DFT results

Crystal & Symmetry & Method & Remark & Result \\
\hline
monoclinic cobalt indium germanide Co2InGe2 & C2/m & PET-OMat-S (machine-learned potential) & - & conventional cell volume (10 atoms) 156.2 Å³; volume per atom 15.62 Å³ \\
InN & P-6m2 & PBEsol & - & conventional cell volume (Z = 1) 26.09 Å³ \\
In3TeSeS & P3m1 & PBEsol & - & conventional cell volume (Z = 1) 150.7 Å³ \\
orthorhombic Ca-Mg-In-Zn compound Ca2Mg3InZn4 & C222 & PET-OMAD-S (machine-learned potential) & - & conventional cell volume 434.5 Å³; number of formula units Z 2; volume per atom 21.72 Å³ \\
monoclinic cobalt palladium silicide CoPd3Si4 & Pm & PBE & - & conventional cell volume (Z = 1) 113.4 Å³; volume per atom 14.18 Å³ \\
NbTiMo & I4mm & PBE & - & conventional cell volume (Z = 2) 100.7 Å³; volume per atom 16.79 Å³ \\
rhombohedral strontium nitride Sr2N & R-3m & rev-vdW-DF2 & - & conventional cell volume (hexagonal axes) 266.1 Å³; number of atoms in the cell 9; volume per atom 29.56 Å³ \\
Ta2GaC MAX phase & - & PET-MAD-S 1.6 (machine-learned potential) & - & conventional cell volume 113.1 Å³; number of atoms in the cell 8 \\
Ta4Pd & Fmmm & EAM (force field) & doubtful: it relaxed to a cell whose proportions differ from the given one's by over 8% & conventional cell volume 354.4 Å³; number of formula units Z 4; volume per atom 17.72 Å³ \\
orthorhombic copper tin oxide Cu3Sn2O5 & Cmc21 & r²SCAN+rVV10 & - & conventional cell volume (40 atoms) 465.6 Å³ \\
Cu2WO4 & C2/c & r²SCAN & - & conventional cell volume (28 atoms) 342.4 Å³; volume per atom 12.23 Å³ \\
tetragonal Be2SiGeAs4 & I-4 & PET-OMat-S (machine-learned potential) & - & conventional cell volume (16 atoms) 317.3 Å³ \\